First-principles data

We ran r²SCAN on Ni56Ta28P16 metallic glass (remark: a learned potential made the glass) and found that its specific mass is 11.5 g/cm3.

When amorphous 73.4SiO2·20.3Al2O3·6.3P2O5 is calculated with r2SCAN+rVV10 (remark: a learned potential made the glass), the specific mass is 2.44 g/cm3.

We ran r2SCAN+rVV10 on SnNb2F12 (space group P-3) (no spin) and found that its volumetric mass density is 4.03 g/cm3 and its atomisation energy per atom is 5.02 eV atom⁻¹.

We ran r²SCAN on Ce2Rh2Ga (space group P-1) and found that its volumetric mass density is 9.02 g/cm3.

We ran r2SCAN+rVV10 on Nb2MnSe6 (space group C2/m) and found that its volumetric mass density is 5.92 g/cm3.

We ran r2SCAN+U on Ti5Cu2O11 (space group P-1) and found that its volumetric mass density is 3.87 g/cm3 and its decomposition energy (negative if stable) is 69 meV/atom.

We ran r²SCAN on Ta50Cu50 metallic glass (remark: a learned potential made the glass; some cells are partly ordered) and found that its specific mass is 13.5 g/cm3.

We ran r²SCAN on CaYZn4 (space group Imm2) and found that its volumetric mass density is 5.37 g/cm3, its decomposition energy (negative if stable) is 5 meV/atom, its atomisation energy per atom is 2.40 eV atom⁻¹ and its electronic density of states at the Fermi level N(EF) is 0.55 per eV per atom.

We ran r²SCAN on cubic Mg2Ge and found that its volumetric mass density is 3.12 g/cm3, its decomposition energy (negative if stable) is -101 meV/atom and its atomisation energy per atom is 2.79 eV atom⁻¹. In the lab, it shows a density of 3.091 g/cm³ (CaF2 type, X-ray).

When MgV5O12 (space group P1) is calculated with r2SCAN+U, the volumetric mass density is 3.24 g/cm3 and the decomposition energy (negative if stable) is 43 meV/atom.

We ran r²SCAN on Co48Fe30P22 metallic glass (remark: a learned potential made the glass) and found that its specific mass is 7.65 g/cm3.

When alacranite (As8S9) (space group P2/c) is calculated with r2SCAN+rVV10, the volumetric mass density is 3.45 g/cm3, the decomposition energy (negative if stable) is 5 meV/atom and the atomisation energy per atom is 3.23 eV atom⁻¹. Experiment gives it a density of 3.43 g/cm³ (alacranite, directly measured).